DFT results

Task: estimate the r2SCAN+U result for SrV4O10 in P-1.
Answer: square root of the per-axis mean-square displacement (MSD) of Sr at 0 K 0.043 Å, square root of the per-axis mean-square displacement (MSD) of V at 0 K 0.038 Å and square root of the per-axis mean-square displacement (MSD) of O at 0 K 0.059 Å

Task: estimate the r2SCAN result for Ni2PtSi4 in R-3m.
Answer: square root of the per-axis mean-square displacement (MSD) of Ni at 0 K 0.039 Å, square root of the per-axis mean-square displacement (MSD) of Pt at 0 K 0.033 Å and square root of the per-axis mean-square displacement (MSD) of Si at 0 K 0.049 Å

Q: What does r2SCAN+U give for SrLaMnTaO₆ in Pc?
A: The square root of the per-axis mean-square displacement (MSD) of Sr at 0 K is 0.041 Å, the square root of the per-axis mean-square displacement (MSD) of La at 0 K is 0.035 Å, the square root of the per-axis mean-square displacement (MSD) of Mn at 0 K is 0.042 Å, the square root of the per-axis mean-square displacement (MSD) of Ta at 0 K is 0.027 Å and the square root of the per-axis mean-square displacement (MSD) of O at 0 K is 0.059 Å.

Q: What does r2SCAN give for NiAs-type NiBi in P6₃/mmc?
A: The square root of the per-axis mean-square displacement (MSD) of Ni at 0 K is 0.047 Å and the square root of the per-axis mean-square displacement (MSD) of Bi at 0 K is 0.033 Å.

Task: estimate the r2SCAN+rVV10 result for the rubidium yttrium bismuth selenide Rb₂YBiSe₄ in P2/m.
Answer: square root of the per-axis mean-square displacement (MSD) of Rb at 0 K 0.052 Å, square root of the per-axis mean-square displacement (MSD) of Y at 0 K 0.042 Å, square root of the per-axis mean-square displacement (MSD) of Bi at 0 K 0.037 Å and square root of the per-axis mean-square displacement (MSD) of Se at 0 K 0.044 Å

Task: estimate the r2SCAN result for BaPd(PO₄)₂ in R3̄.
Answer: square root of the per-axis mean-square displacement (MSD) of Ba at 0 K 0.040 Å, square root of the per-axis mean-square displacement (MSD) of Pd at 0 K 0.030 Å, square root of the per-axis mean-square displacement (MSD) of P at 0 K 0.039 Å and square root of the per-axis mean-square displacement (MSD) of O at 0 K 0.058 Å

Task: estimate the r2SCAN result for the vanadium sulfide V₅S₈ in C2/m.
Answer: square root of the per-axis mean-square displacement (MSD) of V at 0 K 0.043 Å and square root of the per-axis mean-square displacement (MSD) of S at 0 K 0.047 Å

Task: estimate the r2SCAN result for the lead technetium oxide PbTcO₃ in Fd3̄m.
Answer: square root of the per-axis mean-square displacement (MSD) of Pb at 0 K 0.039 Å, square root of the per-axis mean-square displacement (MSD) of Tc at 0 K 0.030 Å and square root of the per-axis mean-square displacement (MSD) of O at 0 K 0.057 Å

Q: What does r2SCAN+U give for the magnesium chromium oxide MgCr₂O₄ in Cmcm?
A: The square root of the per-axis mean-square displacement (MSD) of Mg at 0 K is 0.056 Å, the square root of the per-axis mean-square displacement (MSD) of Cr at 0 K is 0.035 Å and the square root of the per-axis mean-square displacement (MSD) of O at 0 K is 0.051 Å.

Q: What does r2SCAN give for NaCaAlF6·H2O in P21/c?
A: The square root of the per-axis mean-square displacement (MSD) of Na at 0 K is 0.069 Å, the square root of the per-axis mean-square displacement (MSD) of Ca at 0 K is 0.047 Å, the square root of the per-axis mean-square displacement (MSD) of Al at 0 K is 0.045 Å, the square root of the per-axis mean-square displacement (MSD) of O at 0 K is 0.066 Å, the square root of the per-axis mean-square displacement (MSD) of H at 0 K is 0.144 Å and the square root of the per-axis mean-square displacement (MSD) of F at 0 K is 0.063 Å.

Q: What does r2SCAN give for the silver magnesium chromium selenide AgMgCr₄Se₈ in F4̄3m?
A: The square root of the per-axis mean-square displacement (MSD) of Ag at 0 K is 0.044 Å, the square root of the per-axis mean-square displacement (MSD) of Mg at 0 K is 0.058 Å, the square root of the per-axis mean-square displacement (MSD) of Cr at 0 K is 0.045 Å and the square root of the per-axis mean-square displacement (MSD) of Se at 0 K is 0.042 Å.

Q: What does r2SCAN give for orthorhombic NaClO4 in Cmcm?
A: The square root of the per-axis mean-square displacement (MSD) of Na at 0 K is 0.074 Å, the square root of the per-axis mean-square displacement (MSD) of Cl at 0 K is 0.050 Å and the square root of the per-axis mean-square displacement (MSD) of O at 0 K is 0.076 Å.